Computed values

r²SCAN+rVV10 predicts that Ag2SbSe2S (space group Cmc21) has a field gradient Vzz (Ag) of 7.07 ×10²¹ V/m², a field gradient's asymmetry (Ag) of 0.34, a field gradient Vzz (Sb) of -17.3 ×10²¹ V/m², a field gradient's asymmetry (Sb) of 0.15, a quadrupole coupling size (Sb) of 228 MHz and a highest NQR line (Sb) of 68.0 MHz. HSE06 predicts that HfNi2B2 (space group Fmmm) has a theoretical band gap of 0.00 eV. r2SCAN gives tetragonal La-Rh-Zn compound LaRh₂Zn₂ (space group I4/mmm) a shear modulus of 26.0 GPa, a Young's modulus of 72.2 GPa, a Poisson ratio of 0.39, a density of 8.57 g/cm³, a hydrostatic bulk modulus of 110 GPa and a universal anisotropy index of 0.95. r2SCAN gives AgScV2O7 (space group C2) an elastic constant (C11) of 156 GPa, an elastic constant (C12) of 70.3 GPa, an elastic constant (C13) of 84.6 GPa, an elastic constant (C22) of 105 GPa, an elastic constant (C23) of 82.0 GPa and an elastic constant (C33) of 157 GPa. r2SCAN predicts that TaPd4Pt4 (space group I4/mmm) has a resistivity times mean free path along worst axis of 9.93 ×10⁻¹⁶ Ω m². r²SCAN+U gives rhombohedral rubidium vanadium fluoride (Rb₄VF₆) (space group R3̄c) an electron density of states mass of 0.55 m_e, an effective density of conduction states at 300 K of 1e+19 per cm³, a distance to the next conduction band of its spin of 1.31 eV, a hole density of states mass of 41 m_e, an effective density of valence states at 300 K of 6.7e+21 per cm³ and a distance to the next valence band of its spin of 0.00 eV. r2SCAN predicts that monoclinic copper diselenide (CuSe₂) (space group C2/m) has a resistivity times mean free path along worst axis of 75.6 ×10⁻¹⁶ Ω m². r²SCAN+U predicts that orthorhombic cerium aluminum americium oxide (CeAl₂AmO₆) (space group Imm2) has a mean Bader charge (Ce) of 2.17 e, a mean Bader charge (Al) of 2.60 e, a mean Bader charge (Am) of 2.04 e and a mean Bader charge (O) of -1.57 e.